orthorhombic Y8O5N (C222) by MACE-MPA-0 (machine-learned potential) => conventional cell volume (28 atoms) 465.4 Å³
orthorhombic nickel germanide by GGA-PBE => conventional cell volume (Z = 4) 109.8 Å³
rhombohedral KNa2Cu3P2 (R-3m) by GGA-PBEsol => conventional cell volume (hexagonal axes) 457.9 Å³, number of formula units Z 3
tetragonal MnFePtNi9 (P4mm) by GGA-PBEsol => conventional cell volume 132.6 Å³, number of formula units Z 1
orthorhombic Ag2IBr (Pna2_1) by r²SCAN+rVV10 => conventional cell volume 512.0 Å³, number of formula units Z 4, volume per atom 32.00 Å³
LaNi2Rh (R-3m) by r²SCAN => conventional cell volume (hexagonal axes, 36 atoms) 580.0 Å³
monoclinic Ti4Si3Ge (P2/m) by GGA-PBEsol => conventional cell volume (8 atoms) 116.4 Å³, volume per atom 14.55 Å³
cubic TiCoCuZn (F-43m) by PET-OMat-S (machine-learned potential) => conventional cell volume (Z = 4) 206.9 Å³